Computed values

Formula & Symmetry & Functional & Isobaric heat capacity C$_{p}$ at 300 K (PBEsol) [J/(mol K)] & experiment \\
\hline
tetragonal Al$_{2}$Au$_{2}$Th & I4/mmm, No. 139 & PBEsol, quasi-harmonic to first order, at constant pressure, with the electrons' part, if any & 120.5 & - \\
inverse perovskite InTb₃N & - & PBEsol, quasi-harmonic to first order, at constant pressure, with the electrons' part, if any & 118.5 & - \\
skutterudite Pt$_{4}$UGe$_{12}$ & - & PBEsol, quasi-harmonic to first order, at constant pressure, with the electrons' part, if any & 420 & - \\
orthorhombic Re$_{2}$PrB$_{2}$ & Fddd, No. 70 & PBEsol, quasi-harmonic to first order, at constant pressure & 104.5 & - \\
Zr3Cu4Ge2 & P-62m & PBEsol, quasi-harmonic to first order, at constant pressure & 216.9 & - \\
shandite-type Tl$_{2}$Pd$_{3}$S$_{2}$ & - & PBEsol, quasi-harmonic to first order, at constant pressure & 172.9 & - \\
tetragonal PbTl$_{2}$Sb & P4/nmm, No. 129 & PBEsol, quasi-harmonic to first order, at constant pressure, with the electrons' part, if any & 108.4 & - \\
TbHg & Pm-3m & PBEsol, quasi-harmonic to first order, at constant pressure, with the electrons' part, if any & 52.0 & - \\
TbAg₂Si₂ & I4/mmm, #139 & PBEsol, quasi-harmonic to first order, at constant pressure, with the electrons' part, if any & 118.5 & - \\
cubic ZnCdAgHo & F-43m, No. 216 & PBEsol, quasi-harmonic to first order, at constant pressure, with the electrons' part, if any & 101.6 & - \\
hexagonal Nb$_{2}$Zr$_{3}$Si$_{3}$B & P6$_{3}$/mcm, No. 193 & PBEsol, quasi-harmonic to first order, at constant pressure, with the electrons' part, if any & 197.1 & - \\
Al5Si5C6N4 & P3m1 & PBEsol, quasi-harmonic to first order, at constant pressure, with the electrons' part, if any & 294 & - \\
tetragonal MoNb$_{2}$Si$_{2}$ & P4/mbm, No. 127 & PBEsol, quasi-harmonic to first order, at constant pressure & 112.5 & - \\
hexagonal CuPa$_{2}$Si$_{3}$ & P-6m2, No. 187 & PBEsol, quasi-harmonic to first order, at constant pressure & 141.0 & - \\
Cr2AlC MAX phase & P63/mmc & PBEsol, quasi-harmonic to first order, at constant pressure, with the electrons' part, if any & 78.8 & heat capacity 84 J/(mol K) (ceramic, 298 K) \\
Th2MoC2 & I4/mmm & PBEsol, quasi-harmonic to first order, at constant pressure & 112.5 & - \\
tetragonal Os$_{4}$BaCsP$_{4}$ & P4/mmm, No. 123 & PBEsol, quasi-harmonic to first order, at constant pressure & 229 & - \\
GdCo2B6 & Immm & PBEsol, quasi-harmonic to first order, at constant pressure, with the electrons' part, if any & 153.0 & - \\
PaRhSn & F-43m & PBEsol, quasi-harmonic to first order, at constant pressure, with the electrons' part, if any & 75.6 & - \\
IrGe & Pnma & PBEsol, quasi-harmonic to first order, at constant pressure, with the electrons' part, if any & 48.6 & - \\
ThNiSi2 & Cmcm & PBEsol, quasi-harmonic to first order, at constant pressure, with the electrons' part, if any & 91.6 & - \\
TbNi₂Ge₂ & I4/mmm, #139 & PBEsol, quasi-harmonic to first order, at constant pressure, with the electrons' part, if any & 122.0 & - \\
cubic PaCsSe$_{3}$ & Pm-3m, No. 221 & PBEsol, quasi-harmonic to first order, at constant pressure, with the electrons' part, if any & 122.0 & - \\
NaAgTe & P4/nmm & PBEsol, quasi-harmonic to first order, at constant pressure, with the electrons' part, if any & 78.0 & - \\